Task: estimate the mBEEF result for PbBPO5 (P3121).
Answer: median energy of the optical transitions 10.32 eV

Task: estimate the r2SCAN+rVV10 result for Ag3TeSe2 (P21/m).
Answer: colour CIELAB (L*) 62, colour CIELAB (a*) -3, colour CIELAB (b*) -4 and colour CIELAB (C*) 5

Q: What does r2SCAN+rVV10 give for Cs4LaAc3S8 (R-3m)?
A: The energy above hull is 3 meV/atom, the cohesive energy is 4.91 eV/atom, the density is 4.91 g/cm³ and the formation energy with spin-orbit coupling is -2.188 eV/atom.

Q: What does r²SCAN give for Ca2Pt3Al4Ge (P-4m2)?
A: The plasma frequency is 5.12 eV, the rms Fermi velocity is 6.67 ×10⁵ m/s, the resistivity times mean free path is 13.1 ×10⁻¹⁶ Ω m², the lowest plasma frequency is 3.05 eV, the highest plasma frequency is 5.88 eV and the resistivity times mean free path along best axis is 9.92 ×10⁻¹⁶ Ω m².

Task: estimate the HSE06 result for BaSr2Ge3O9 (P-1).
Answer: calculated band gap 5.13 eV

Task: estimate the HSE06 result for V3(P2O7)2 (P21/c).
Answer: calculated band gap 0.56 eV

Q: What does r²SCAN give for Sr2Ni2Sn2N (C2/m)?
A: The shear modulus is 23.6 GPa, the Young's modulus is 61.0 GPa, the Poisson ratio is 0.29, the density is 5.97 g/cm³, the hydrostatic bulk modulus is 41.0 GPa and the universal anisotropy index is 2.5.

Q: What does PBEsol give for WVIr2 (P4/mmm) (remark: without LO-TO splitting)?
A: The top optical phonon is 287 cm-1.

Q: What does r²SCAN give for Cs2Sr2BiAs (P4mm)?
A: The lowest optical phonon at the zone centre (negative if imaginary) is 26.52 cm⁻¹, the mean lattice thermal conductivity at 300 K is 0.625 W/(m K), the lattice thermal conductivity across the c axis at 300 K is 0.735 W/(m K), the lattice thermal conductivity along the c axis at 300 K is 0.406 W/(m K) and the mean lattice thermal conductivity at 300 K with a single isotope of each element is 0.626 W/(m K).

Task: estimate the r2SCAN with spin–orbit coupling result for Ba2SnS4 (Pna21).
Answer: r2SCAN gap with the coupling 2.90 eV

Q: What does r2SCAN+rVV10 give for Mg2SnBr6 (P-31m)?
A: The hole mass (in the ab plane) is 2.0 m_e and the hole mass (along c) is 1.2 m_e.

Q: What does SevenNet-0 (machine-learned potential) give for Ti2Co3Ge (P63/mmc)?
A: The shear modulus (Hill average) is 57.82 GPa, the Young's modulus (Hill average) is 157.7 GPa, the elastic constant C11 is 283.4 GPa, the elastic constant C12 is 140.8 GPa, the elastic constant C13 is 146.4 GPa and the elastic constant C33 is 308.9 GPa.

Task: estimate the r2SCAN+rVV10 result for the AlAs(110) [F-43m]/ZnAl2O4(110) [Fd-3m] interface.
Answer: work of separation 1.64 J/m², shortest distance across 1.80 Å and interface dipole 0.411 eV

Q: What does r²SCAN give for Sr2IrC (I-42d)?
A: The nearest neighbours (Ir–C) is 1.93 Å and the nearest neighbours (Sr–C) is 2.79 Å.

Q: What does r2SCAN with spin–orbit coupling give for Mn2Au6In (C2/m)?
A: The magnetic anisotropy field is 1.2 T, the magnetic hardness parameter is 0.98, the bound on the energy product is 81 kJ/m³ and the spin magnetisation is 0.64 T.

Q: What does Boltzmann equation in r2SCAN give for ZnGa2GeP4 (I-42m) (temperature: 300, grain: 20)?
A: The mean lattice thermal conductivity at 300 K by the Boltzmann equation in r2SCAN is 56.23 W/(m K), the lattice thermal conductivity in its worst direction at 300 K by the Boltzmann equation in r2SCAN is 55.77 W/(m K), the ratio of the best direction's lattice thermal conductivity to the worst's at 300 K by the Boltzmann equation in r2SCAN is 1.02, the mean width of the phonons, as a share of their frequency, at 300 K by the Boltzmann equation in r2SCAN is 0.63 %, the share of the lattice thermal conductivity that is tunnelling between modes at 300 K by the Boltzmann equation in r2SCAN is 0.32 % and the mean lattice thermal conductivity in r2SCAN at 300 K in grains of 20 nm is 5.5 W/(m K).

Task: estimate the r²SCAN result for BaAuZn (Immm).
Answer: resistivity times mean free path along worst axis 20.7 ×10⁻¹⁶ Ω m²

Task: estimate the r²SCAN result for Sc5Ni4Ge6 (Immm).
Answer: mean Bader basin volume (Sc) 11.3 Å³, mean Bader basin volume (Ni) 15.2 Å³ and mean Bader basin volume (Ge) 20.8 Å³

Q: What does r²SCAN give for ordered Cd0.25Zn0.75O (P3m1) (at a temperature of 300 K)?
A: The lattice thermal conductivity within one 100 nm grain (a) is 11 W/(m K), the lattice thermal conductivity within one 100 nm grain (b) is 11 W/(m K) and the lattice thermal conductivity within one 100 nm grain (c) is 4.0 W/(m K).

Task: estimate the r²SCAN result for SrCa2O3 (P-3m1).
Answer: hole mass (in the ab plane) 1.5 m_e and hole mass (along c) 1.6 m_e

Task: estimate the r2SCAN shifted to the HSE06 gap result for Sr2CaF7 (C2/m).
Answer: refractive index at long wavelengths 1.81, electronic permittivity 3.29, refractive index at 589 nm 1.71, birefringence at long wavelengths 0.515, birefringence at 589 nm 0.711 and onset of direct absorption at 1 per μm 1.60 eV

Task: estimate the r2SCAN+U+rVV10 result for SrCdMn2Cl8 (P2/m).
Answer: energy above hull 53 meV/atom and density 3.30 g/cm³

Q: What does r²SCAN give for ScRhIrSi2 (I-4m2)?
A: The mean Bader charge (Sc) is 1.67 e, the mean Bader charge (Rh) is -1.06 e, the mean Bader charge (Ir) is -1.91 e and the mean Bader charge (Si) is 0.65 e.

Q: What does r²SCAN give for MnCu4Au (F-43m)?
A: The net moment is 0.00 μB/atom.

Task: estimate the HSE06 result for V_{Cu} in wurtzite-stannite Cu2MgSiS4.
Answer: transition level above valence band (0/-1) 0.21 eV and transition level below conduction band (0/-1) 2.85 eV

Task: estimate the HSE06 result for Rb3CdF6 (P21/c).
Answer: sizes of the largest moments within atomic spheres (Cd) 0.23 μB and sizes of the largest moments within atomic spheres (F) 0.22 μB

Task: estimate the MVS result for SiC (P3m1) (sheared by +2.25% between the [11-20] and [0001] axes).
Answer: onset of strong absorption (10 per μm) 5.271 eV, reflectance at 589 nm 19.44 %, refractive index at 589 nm 2.577, extinction coefficient at 589 nm 0.000, refractive index at 193 nm 3.744 and extinction coefficient at 193 nm 0.937
When unstrained SiC (wurtzite, P63mc) is measured, the refractive index is 2.654.

Q: What does r2SCAN+U give for MnIn2SnO6 (R3)?
A: The bulk over shear modulus is 2.59, the longitudinal sound speed is 6.16 km/s, the transverse sound speed is 3.11 km/s, the mean sound speed is 3.49 km/s, the Debye temperature is 448 K and the minimum lattice thermal conductivity is 1.3 W/(m K).

Task: estimate the r2SCAN+rVV10 result for (NH4)2MoS4 (Pnma).
Answer: energy above hull 22 meV/atom, cohesive energy 3.56 eV/atom and density 2.16 g/cm³

Task: estimate the r2SCAN+rVV10 result for IrBrCl2 (C2/m).
Answer: mean Bader charge (Ir) 0.92 e, mean Bader charge (Br) -0.19 e and mean Bader charge (Cl) -0.36 e

Task: estimate the r²SCAN result for the (114) surface of AgAl3As2Se2 (P-4m2) (ending in AgAl3As2Se2 over AgAl3As2Se2).
Answer: outer atoms move out from slab middle (As) 0.20 Å and outer atoms move out from slab middle (Ag) -0.52 Å

Q: What does r²SCAN give for NiPt2(001) (I4/mmm) (top layer Pt, then Ni)?
A: The surface energy is 1.81 J/m2.